When Pb4IrCa12 in Im-3m is calculated with DFT-r2SCAN, the total magnetic moment is 0.00 μB per formula unit. When CrO in P42/mmc is calculated with SCAN, the total magnetic moment is 0.00 μB per formula unit. When Ta7AuSr12O32 in P1 is calculated with DFT-HSE06, the total magnetic moment is 0.00 μB per formula unit. We ran DFT-r2SCAN on Ru2YO5 in Pnma and found that its total magnetic moment is 0.00 μB per formula unit. When PbPt2O6 in C2/c is calculated with DFT-r2SCAN, the total magnetic moment is 0.00 μB per formula unit. When Al4LaLi2 in R-3m is calculated with DFT-PBEsol, the total magnetic moment is 0.00 μB per formula unit. When BiTa2 in P4/nmm is calculated with DFT-r2SCAN, the total magnetic moment is 0.00 μB per formula unit. We ran rev-vdW-DF2 on Cs4Ba3BiC4O12SeF3 in Pm and found that its total magnetic moment is 0.00 μB per formula unit. We ran DFT (LDA) on La2RuScO6 in Fm-3m and found that its total magnetic moment is 0.33 μB per formula unit. We ran DFT-r2SCAN on Ir2NbTiB5 in P-3m1 and found that its total magnetic moment is 0.00 μB per formula unit. When DySb3Se6 in P21/m is calculated with r²SCAN+rVV10 (remark: 4f moments left out), the total magnetic moment is 0.00 μB per formula unit. When Re3Hf3N in Fd-3m is calculated with DFT-r2SCAN, the total magnetic moment is 0.00 μB per formula unit. When BaRa2F6 in P-3m1 is calculated with DFT-r2SCAN, the total magnetic moment is 0.00 μB per formula unit. We ran r²SCAN+rVV10 on Pd2RbCsTe4 in R-3m and found that its total magnetic moment is 0.00 μB per formula unit. We ran r²SCAN+rVV10 on Gd2Cl5 in P21/m and found that its total magnetic moment is 15.00 μB per formula unit. When FeKCl3 in Pnma is calculated with r²SCAN+U, the total magnetic moment is 0.00 μB per formula unit.